TlGaTe2 (No. 15) was studied in hybrid DFT (HSE06), where its total spin moment equals 0.00 μB/formula unit.
Within DFT (r2SCAN), K3Cu2MgF9 (No. 123) is found to have a total spin moment of 2.00 μB/formula unit.
Within r2SCAN+rVV10, Fe5TiNbO12 (No. 146) is found to have a total spin moment of 5.00 μB/formula unit.
Within MS-B86bl, FeCo4Ga3 (No. 166) (remark: other calculations of this phase find no net moment) is found to have a total spin moment of 5.84 μB/formula unit.
K2MnO3 (Cmcm) was studied in r2SCAN+U, where its total spin moment equals 0.00 μB/formula unit.
Gd3Fe2Co9Ni4 (No. 191) was studied in DFT (r2SCAN), where its total spin moment equals 0.13 μB/formula unit.
CaAgPO4 (Cmcm) was studied in DFT (r2SCAN), where its total spin moment equals 0.00 μB/formula unit.
Sr3GeO4 (No. 205) was studied in DFT (r2SCAN), where its total spin moment equals 0.00 μB/formula unit.
Within r2SCAN+rVV10, Na2MgSiSe4 (No. 121) is found to have a total spin moment of 0.00 μB/formula unit.
tetragonal Sr2NiWO6 was studied in PBE0 (remark: not the ground state), where its total spin moment equals 2.0 μB/formula unit.
CrFe2Ni (No. 99) was studied in DFT-PBE (remark: another spin order may be lower), where its total spin moment equals 4.64 μB/formula unit.
Within r2SCAN+rVV10, Tl3GdBr6 (No. 14) is found to have a total spin moment of 7.0 μB/formula unit.
ScTc (Pm-3m) was studied in DFT (r2SCAN) (remark: the magnetic order is undecided), where its total spin moment equals 1.0 μB/formula unit.
RuSnSi2As5 (No. 14) was studied in r2SCAN+rVV10, where its total spin moment equals 0.00 μB/formula unit.
rutile VO2 (P42/mnm) was studied in GAM, where its total spin moment equals 1.00 μB/formula unit.
Ag2FeV3O10 (No. 6) was studied in PBE+U (remark: another spin order may be lower), where its total spin moment equals 4.99 μB/formula unit.